Simulation summary

| compound | symmetry | functional | result |
|---|---|---|---|
| U2AsN2 | P-3m1 | r2SCAN | elastic stiffness constant C11 231 GPa; elastic stiffness constant C12 90.9 GPa; elastic stiffness constant C13 81.2 GPa; elastic stiffness constant C33 224 GPa; elastic stiffness constant C44 90.7 GPa; elastic stiffness constant C14 -5.8 GPa |
| Al₅As₃S₃ | Pmm2 | r2SCAN | elastic stiffness constant C11 124 GPa; elastic stiffness constant C12 12.6 GPa; elastic stiffness constant C13 35.1 GPa; elastic stiffness constant C22 111 GPa; elastic stiffness constant C23 32.9 GPa; elastic stiffness constant C33 75.8 GPa |
| Cs₂TcF₆ | P3̄m1 | r2SCAN | elastic stiffness constant C11 47.2 GPa; elastic stiffness constant C12 20.5 GPa; elastic stiffness constant C13 16.9 GPa; elastic stiffness constant C33 32.0 GPa; elastic stiffness constant C44 12.9 GPa; elastic stiffness constant C14 -3.5 GPa |
| La₂IrZn₃ | Cm | r2SCAN | elastic stiffness constant C46 10.2 GPa |
| ScNiRhIr | Pmmm | r2SCAN | elastic stiffness constant C11 270 GPa; elastic stiffness constant C12 169 GPa; elastic stiffness constant C13 180 GPa; elastic stiffness constant C22 306 GPa; elastic stiffness constant C23 150 GPa; elastic stiffness constant C33 305 GPa |
| Sr₃BiP | Pnma | r2SCAN+rVV10 | elastic stiffness constant C44 16.4 GPa; elastic stiffness constant C55 22.0 GPa; elastic stiffness constant C66 21.1 GPa |
| ZnNiSnF₆ | P312 | r2SCAN+U | elastic stiffness constant C11 122 GPa; elastic stiffness constant C12 73.6 GPa; elastic stiffness constant C13 64.7 GPa; elastic stiffness constant C33 82.8 GPa; elastic stiffness constant C44 31.8 GPa; elastic stiffness constant C15 11.0 GPa |
| Al₅Sb₃Se₃ | Pmm2 | r2SCAN+rVV10 and r2SCAN | elastic stiffness constant C11 91.4 GPa; elastic stiffness constant C12 11.7 GPa; elastic stiffness constant C13 25.3 GPa; elastic stiffness constant C22 90.9 GPa; elastic stiffness constant C23 27.5 GPa; elastic stiffness constant C33 55.4 GPa |
| Y₂MnSnO₆ | R3 | r2SCAN+U and HSE06 | elastic stiffness constant C11 260 GPa; elastic stiffness constant C12 140 GPa; elastic stiffness constant C13 87.0 GPa; elastic stiffness constant C33 160 GPa; elastic stiffness constant C44 57.2 GPa; elastic stiffness constant C14 7.4 GPa |
| YPdGa₂ | Cmcm | r2SCAN | elastic stiffness constant C44 62.5 GPa; elastic stiffness constant C55 80.6 GPa; elastic stiffness constant C66 43.3 GPa |
| Ga₂TeSeS | Cc | r2SCAN+rVV10 and r2SCAN | elastic stiffness constant C44 19.1 GPa; elastic stiffness constant C55 18.7 GPa; elastic stiffness constant C66 19.1 GPa; elastic stiffness constant C15 -3.0 GPa; elastic stiffness constant C25 0.0 GPa; elastic stiffness constant C35 -3.8 GPa |
| FeV(PO₄)₂ | P2₁/m | r2SCAN+U | elastic stiffness constant C44 60.1 GPa; elastic stiffness constant C55 45.4 GPa; elastic stiffness constant C66 48.1 GPa; elastic stiffness constant C15 -2.9 GPa; elastic stiffness constant C25 -1.4 GPa; elastic stiffness constant C35 3.3 GPa |
| Ca2PdGe | Amm2 | r2SCAN | elastic stiffness constant C44 25.9 GPa; elastic stiffness constant C55 19.2 GPa; elastic stiffness constant C66 11.9 GPa |
| Er(NO₃)₃ | P2₁/c | r2SCAN+rVV10 | elastic stiffness constant C46 -0.3 GPa |
| Rb₅Co₂O₄ | P1̄ | r2SCAN | elastic stiffness constant C24 2.5 GPa; elastic stiffness constant C25 -2.0 GPa; elastic stiffness constant C26 0.4 GPa; elastic stiffness constant C34 0.5 GPa; elastic stiffness constant C35 -1.0 GPa; elastic stiffness constant C36 -3.5 GPa |
| NbVMo₆ | Amm2 | r2SCAN | elastic stiffness constant C11 391 GPa; elastic stiffness constant C12 148 GPa; elastic stiffness constant C13 216 GPa; elastic stiffness constant C22 458 GPa; elastic stiffness constant C23 149 GPa; elastic stiffness constant C33 391 GPa |